[DFT (r2SCAN)] Mg2YPt2 (I4/mmm): lowest q = 0 optical phonon frequency ν_opt (minus sign if imaginary) = 82.45 1/cm
[DFT-PBEsol] rhombohedral LaCuAuAg (R3m): lowest q = 0 optical phonon frequency ν_opt (minus sign if imaginary) = 69.76 1/cm, phonon contribution to the basal-plane electrical resistivity at 300 K = 24.23 μΩ cm, phonon-limited resistivity along the c axis at 300 K = 56.48 μΩ cm, e-ph coupling constant = 0.434, mean free path l_e of conduction electrons at 300 K = 5.266 nm
[DFT-PBEsol] tetragonal SnO2 (I4/m): lowest q = 0 optical phonon frequency ν_opt (minus sign if imaginary) = 84.44 1/cm
[DFT-PBEsol] orthorhombic CuAl5 (Pmmm): lowest q = 0 optical phonon frequency ν_opt (minus sign if imaginary) = 99.24 1/cm
[DFT (r2SCAN)] orthorhombic BaPtAlSn2 (Imm2): lowest q = 0 optical phonon frequency ν_opt (minus sign if imaginary) = 33.85 1/cm
[SevenNet-l3i5 (machine-learned potential)] LiSi2As3 (Imm2), on the lattice of LiSi2P3: lowest q = 0 optical phonon frequency ν_opt (minus sign if imaginary) = 26.09 1/cm
[SevenNet-l3i5 (machine-learned potential)] Cd4Pb2Se3STe2 (C2): lowest q = 0 optical phonon frequency ν_opt (minus sign if imaginary) = 19.01 1/cm
[DFT-PBEsol] Ge8SSe3Te4 (R-3m): lowest q = 0 optical phonon frequency ν_opt (minus sign if imaginary) = -110.3 1/cm